{"formula": "MgGaP", "sg": "P4/nmm, no. 129", "xc": "LDA", "wavenumber of the lowest-lying optical phonon at the Brillouin zone centre (negative if imaginary) [cm⁻¹]": 56.63}
{"formula": "Bi2Te7Cl8", "sg": "P-1", "xc": "r2SCAN+rVV10", "minimum bismuth–chlorine bond distance d_min [Å]": 2.54, "d_NN(Te–Te) [Å]": 2.75}
{"formula": "NH4At", "sg": "P-43m, no. 215", "xc": "r²SCAN", "unit cell dimension a [Å]": 4.437, "theoretical density [g/cm³]": 4.336, "mean NN distance [Å]": 1.328, "mean At–neighbor distance (4 nearest neighbors) [Å]": 2.811}
{"formula": "ZnO(11-20) covered by AlP(100)", "xc": "r2SCAN+rVV10", "work of separation [J/m^2]": 2.88, "minimum interfacial distance [Å]": 1.79, "interfacial dipole shift [eV]": 1.72}